Formula, Space group, System, Method, Remark, Result
Gd3NbO7, "C2221, no. 20", -, HSE06, -, calculated band gap 4.3 eV
Ag2CdSiTeSe3, "Cm, no. 8", "point defect Sr_Ag, in the growth that favours it most", r2SCAN+rVV10 with HSE06 band edges, -, formation energy with Fermi level in mid gap 1.34 eV
YCu2GaAl, "Imm2, no. 44", -, r2SCAN, -, mean Bader charge (Y) 1.72 e; mean Bader charge (Cu) -0.90 e; mean Bader charge (Ga) -1.19 e; mean Bader charge (Al) 1.28 e
LaPt4In, F-43m, (100) surface, r2SCAN, perhaps lowered by a distortion, surface energy 1.2 J/m2
Ag3SbS4, "I-42m, no. 121", -, r2SCAN, -, rms displacement along one axis at 298 K (Ag) 0.220 Å; rms displacement along one axis at 298 K (Sb) 0.114 Å; rms displacement along one axis at 298 K (S) 0.157 Å
ZnCoCr4O8, "F-43m, no. 216", -, r2SCAN+U and HSE06, signs depend on the cell's orientation, piezoelectric strain coefficient (d14) -0.2 pC/N
InCrF6, "C2/m, no. 12", -, r2SCAN+U+rVV10 shifted to the HSE06 gap, -, refractive index at long wavelengths 1.55; electronic permittivity 2.39; refractive index at 589 nm 1.56; birefringence at long wavelengths 0.081; birefringence at 589 nm 0.085; Abbe number 64
Mg2SiSe4, "I-42m, no. 121", -, r2SCAN+rVV10, -, energy above hull 53 meV/atom; cohesive energy 3.78 eV/atom; density 3.51 g/cm³